Calculated properties

We ran HSE06+D3 on layered LiCoO2 in R-3m and found that its highest vibrational frequency at Γ including longitudinal-transverse optical splitting is 758 1/cm.

When scheelite-type BaMoO4 in #88 is calculated with PBE+U, the highest vibrational frequency at Γ including longitudinal-transverse optical splitting is 881 1/cm.

When rock-salt PbSe in Fm-3m is calculated with r2SCAN+D4, the highest vibrational frequency at Γ including longitudinal-transverse optical splitting is 146 1/cm and the LO(Γ) frequency is 146 1/cm. As measured, it has a zone-centre LO phonon of 133 cm⁻¹ (NaCl type, 300 K).